Simulation summary

Crystal	Space group	Case	Method	Plasma energy ħω_p calculated with r2SCAN, including any SOC shift [eV]
HfScB4	#51	spin-orbit: if heavy	the bands' velocities (r2SCAN, with PBEsol's spin-orbit correction)	4.44